Simulation summary

- AgAuF₂ in R3̄m, no. 166: DFT (r2SCAN) interband absorption onset energy 2.81 eV, percentage of solar radiation absorbed by an opaque slab 81 %, fraction of daylight transmitted by a 10-nm-thick film 85 %, width of the hyperbolic region 0.00 eV, mean imaginary part of the interband dielectric function from 800 to 2500 nm 0.05